DFT results

Formula  Space group  Case  Functional  Result
Hf3TiSe5Te3  P3m1  at 8 GPa  PBEsol+DMFT  electronic heat capacity coefficient 7.57 mJ/(mol K²)
BeSiAsP  I212121  -  r²SCAN  molar heat capacity at constant volume at 50 K 10.4 J/(mol K); molar heat capacity at constant volume at 100 K 30.8 J/(mol K); molar heat capacity at constant volume at 200 K 61.6 J/(mol K); molar heat capacity at constant volume at 298 K 78.0 J/(mol K); molar heat capacity at constant volume at 600 K 93.2 J/(mol K); molar heat capacity at constant volume at 1000 K 97.2 J/(mol K)